According to PET-MAD-S 1.6 (machine-learned potential), NiAs-type PtSn has a cell volume V (Z = 2) of 81.05 Å³.